Simulation summary

InGeSe (No. 166) | strained cells' stresses (r2SCAN+rVV10) | longitudinal modulus used as AMSET input: 61 GPa
ZnGaON (Pmc21) | strained cells' stresses (r2SCAN) | longitudinal modulus used as AMSET input: 249 GPa
CuLiCl₄ (No. 14) | strained cells' stresses (r2SCAN+U+rVV10) | longitudinal modulus used as AMSET input: 36 GPa
Bi₃PbIn₃Ni₇Zr₆Th (No. 146), temperature: 900, bands: hse06, carriers: electrons, doping: 19 | strained cells' stresses (r2SCAN+rVV10) | longitudinal modulus used as AMSET input: 211 GPa